compound	space group	theory	electronic permittivity	ionic permittivity	refractive index	birefringence	reflectance below the gap	electronic polarisability [Å³ per formula unit]
F10SbTa	No. 2	r2SCAN and r2SCAN+rVV10	2.13	3.19	1.46	0.017	0.035	11.2